DFT results

- B₆N₅As (space group Pmm2, No. 25): r2SCAN meta-GGA volume of the unit cell 84.24 Å³, number of formula units Z 1, volume per atom 7.020 Å³
- LaRe₄Si₂ (space group Cmmm, No. 65): r2SCAN meta-GGA unit-cell volume (14 atoms) 244.4 Å³
- Ag₂Ir₂O₅ (space group P2₁/c, No. 14): r2SCAN meta-GGA cell volume V 422.3 Å³, number of formula units Z 4, volume per atom 11.73 Å³
- C₆H₅ClN₂ (space group P1̄, No. 2): PET-MAD-S 1.6+D3(BJ) (machine-learned potential) cell volume V 320.4 Å³, number of atoms in the cell 28
- Ta₂PSbS₂ (space group Cm, No. 8): PET-OMAD-S (machine-learned potential) unit cell volume 223.7 Å³, number of formula units Z 2
- BaPb₂Co₃Ge₃O₁₂ (space group P6₃, No. 173): r2SCAN+U unit cell volume (Z = 2) 636.7 Å³
- Li₄Ce₃Sn₄ (space group Immm, No. 71): r2SCAN meta-GGA cell volume (Z = 2) 537.2 Å³
- K2NaYCl6 (space group P21/c): r2SCAN+rVV10 volume of the conventional unit cell 548.4 Å³, number of formula units Z 2
- hexagonal MoP: r2SCAN meta-GGA cell volume V (Z = 1) 28.85 Å³
- Sr₁₆UTa₆TcO₂₄N₈ (space group P1, No. 1): r2SCAN meta-GGA conventional cell volume 833.8 Å³, number of atoms in the cell 56, volume per atom 14.89 Å³
- Ag2S2O5 (space group P1): r2SCAN+rVV10 unit cell volume (Z = 2) 252.0 Å³
- EuIn₂SiGe (space group I4mm, No. 107): SevenNet-0 (machine-learned potential) unit-cell volume (Z = 2) 250.7 Å³
- RbKCu₂Te₂ (space group P2/m, No. 10): r2SCAN meta-GGA cell volume 376.6 Å³, number of formula units Z 2
- ZrRhAl₅ (space group P4/mmm, No. 123): r2SCAN meta-GGA cell volume 118.0 Å³, number of atoms in the cell 7
- K₄BeBi₂ (space group R3̄m, No. 166): r2SCAN+rVV10 conventional cell volume (hexagonal axes) 870.9 Å³, number of atoms in the cell 21
- TiPtS₄ (space group I4₁md, No. 109): r2SCAN meta-GGA volume of the conventional unit cell 457.6 Å³, number of atoms in the cell 24, volume per atom 19.07 Å³
- LiBr (space group P6₃/mmc, No. 194): r2SCAN meta-GGA volume of the unit cell 82.80 Å³, number of formula units Z 2
- ZrTaVMoS8 (space group Pmm2): r2SCAN+D3(BJ) volume of the unit cell (Z = 1) 231.4 Å³
- HgPb₃Se₂Te₂ (space group R3m, No. 160): GFN1-xTB (tight binding) unit-cell volume (hexagonal axes, 24 atoms) 652.7 Å³
- Hf₂Zr₂CuAu (space group P4/mmm, No. 123): r2SCAN meta-GGA conventional cell volume 118.9 Å³, number of formula units Z 1, volume per atom 19.81 Å³
- ScNbFeAl₃ (space group Cm, No. 8): r2SCAN meta-GGA conventional cell volume 383.8 Å³, number of formula units Z 4
- NiCuAlIn (space group I4/mmm, No. 139): DFT (PBE) cell volume (Z = 4) 234.1 Å³
- TaW₂S₆ (space group Cm, No. 8): optB88-vdW cell volume (18 atoms) 337.3 Å³, volume per atom 18.74 Å³
- InOF (space group P4₂/m, No. 84): r2SCAN meta-GGA unit cell volume 160.9 Å³, number of formula units Z 4, volume per atom 13.41 Å³